DFT results

| compound | symmetry | case | theory | (001) out-of-plane strain [%] |
|---|---|---|---|---|
| Ti2Cu3 | P4/nmm | biaxially strained by +2.4% in the (001) plane | r2SCAN | -2.067 |
| cadmium diarsenide | I4_122 | biaxially strained by -2% in the (001) plane | PBEsol | 1.712 |
| La4O3 | I4/mmm | biaxially strained by -0.5% in the (001) plane | r2SCAN | 0.501 |
| MnGaGe | P4/nmm | +1% biaxial strain in the (001) plane | PBEsol | -0.561 |
| tetragonal strontium molybdate | - | biaxially strained by -0.75% in the (001) plane | r2SCAN | 0.654 |